Calculated properties

With DFT-r2SCAN, we obtain for Sr₂Pt₇Ga₁₂ (space group No. 174) a plasma frequency of 3.70 eV, a rms Fermi velocity of 5.70 ×10⁵ m/s, a resistivity times mean free path of 21.7 ×10⁻¹⁶ Ω m², a lowest plasma frequency of 2.28 eV, a highest plasma frequency of 5.53 eV and a resistivity times mean free path along best axis of 10.3 ×10⁻¹⁶ Ω m². With DFT-r2SCAN, we obtain for Aurivillius-phase calcium bismuth tantalate (space group No. 36) a vibrational free energy (50 K) of 60 meV/atom, a vibrational free energy (100 K) of 57 meV/atom, a vibrational free energy (200 K) of 46 meV/atom, a vibrational free energy (298 K) of 26 meV/atom, a vibrational free energy (600 K) of -72 meV/atom and a vibrational free energy (1000 K) of -257 meV/atom. With r2SCAN+rVV10, we obtain for PtScTe (space group P4/nmm) a shear modulus of 30 GPa and a Young's modulus of 81 GPa. Calculations on RaGa2Br6 (space group R3) with DFT-HSE06 yield a theoretical band gap of 4.21 eV. With r2SCAN0, we obtain for PtSi₁₅O₃₂ (space group No. 12) a magnetic moment of 0.00 μB per atom. With DFT-r2SCAN, we obtain for the (301̄) face of Fe₂InO₄ (space group No. 13) (terminated by O (out of InO₂), with Fe, O (out of InO₂), Fe, O, InO (out of InO₂), O, Fe, O, InO (out of InO₂) and O beneath, from the bulk band edges) a surface ionization energy of 4.63 eV. With DFT-r2SCAN, we obtain for the (001) face of La₂Ni₃ (space group No. 64) (Ni-terminated, with La beneath) a work function of 2.96 eV. Calculations on LaSbS₃ (space group No. 62) with DFT-r2SCAN yield an electrons per atom (filled shells, S 3p) of 4.7 and a band centre from the valence band top (filled shells, S 3p) of -2.48 eV.